Calculated properties

formula & space group & functional & remark & magnetic moment [Bohr magnetons per atom] \\
\hline
YHfSbO$_6$ & No. 149 & DFT (r2SCAN) & - & 0.00 \\
NHCl$_4$ & No. 2 & r2SCAN+rVV10 & - & 0.00 \\
ZnCo$_4$O$_5$ & No. 119 & hybrid DFT (HSE06) & - & 0.00 \\
Li$_2$CrI$_6$ & No. 12 & r2SCAN+rVV10 & the magnetic order is undecided & 0.00 \\
Cd$_2$GeO$_4$ & No. 63 & r2SCAN+rVV10 & - & 0.00 \\
BaPd$_2$ & No. 194 & DFT (r2SCAN) & - & 0.00 \\
Rb$_4$(N$_3$)$_3$I & No. 204 & r2SCAN+rVV10 & - & 0.00 \\
ScCuSi & No. 186 & DFT (r2SCAN) & - & 0.00 \\